Computed values

Compound; Space group; Method; Result
triclinic C6H12O12·2H2O; No. 2; r2SCAN+rVV10; "energy above hull 124 meV/atom; cohesive energy 4.36 eV/atom; density 2.01 g/cm³"
orthorhombic CoO2 (cobalt dioxide); No. 62; r2SCAN+U; "energy above hull 180 meV/atom; density 5.26 g/cm³"
Ba3Y2MoO9; C2/c; r²SCAN; "energy above hull 0.0 meV/atom; cohesive energy 6.23 eV/atom; density 5.96 g/cm³"
C7H6Cl4N2O2; Cc; r2SCAN+rVV10; "energy above hull 207 meV/atom; cohesive energy 4.56 eV/atom; density 1.80 g/cm³"
monoclinic Cs4FO; No. 12; r2SCAN+rVV10; "energy above hull 0.0 meV/atom; cohesive energy 2.73 eV/atom; density 3.50 g/cm³"
monoclinic F6H6O2U; No. 12; r2SCAN+rVV10; "energy above hull 60 meV/atom; cohesive energy 4.26 eV/atom; density 3.85 g/cm³; formation energy with spin-orbit coupling -2.195 eV/atom"
triclinic Co2As2O7 (cobalt pyroarsenate); No. 2; r2SCAN+U; "energy above hull 14 meV/atom; density 4.84 g/cm³"
monoclinic BaF8RuTl2; No. 10; r²SCAN; "energy above hull 68 meV/atom; cohesive energy 4.16 eV/atom; density 5.95 g/cm³; formation energy with spin-orbit coupling -2.498 eV/atom"
orthorhombic GePS; No. 52; r2SCAN+rVV10; "energy above hull 0.0 meV/atom; cohesive energy 3.79 eV/atom; density 3.34 g/cm³"
BiCrSe3; P21/m; r2SCAN+rVV10; "energy above hull 60 meV/atom; cohesive energy 3.46 eV/atom; density 6.61 g/cm³; formation energy with spin-orbit coupling -0.535 eV/atom"
monoclinic C8H17N3O4; No. 4; r2SCAN+rVV10; "energy above hull 160 meV/atom; cohesive energy 4.36 eV/atom; density 1.37 g/cm³"
triclinic F12K5Ti2; No. 1; r2SCAN+U; "energy above hull 38 meV/atom; density 2.55 g/cm³"
monoclinic CsP2S8Ti; No. 9; r2SCAN+rVV10; "energy above hull 0.0 meV/atom; cohesive energy 3.95 eV/atom; density 2.58 g/cm³"
rhombohedral AlFe4Si2V; No. 166; r²SCAN; "energy above hull 0.0 meV/atom; cohesive energy 4.89 eV/atom; density 6.95 g/cm³"
monoclinic O5PaPbV; No. 15; r²SCAN; "energy above hull 144 meV/atom; cohesive energy 6.23 eV/atom; density 7.30 g/cm³; formation energy with spin-orbit coupling -2.699 eV/atom"
monoclinic C3H5ClCu2N4S; No. 15; r2SCAN+rVV10; "energy above hull 300 meV/atom; cohesive energy 4.21 eV/atom; density 2.56 g/cm³"